DFT results

According to PBEsol+DMFT at 600 K with a fixed double counting, Mo$_2$AlC MAX phase (P6$_3$/mmc, #194) has a share of the density of states projected onto magnetic ions at the poorer gap edge in dynamical mean-field theory (0 if there is no gap or a wide band sets it) of 0.00 %.
According to DFT-r2SCAN, a (100)-oriented Fe$_3$Ni surface (Cmmm, #65) has an E$_{surf}$ of 2.4 J m-2.
According to r2SCAN+rVV10, Cd2ZnSe3 (Imm2) has a mean Bader effective charge Q$_B$ of Cd of 0.81 e, a mean Bader effective charge Q$_B$ of Zn of 0.84 e and a mean Bader effective charge Q$_B$ of Se of -0.82 e.
At the r2SCAN+U+rVV10 level, Ba$_4$Ti$_2$O$_7$(O$_2$) (P4/mmm, #123) shows a modulus of elasticity in shear of 59 GPa and a modulus of elasticity of 150 GPa.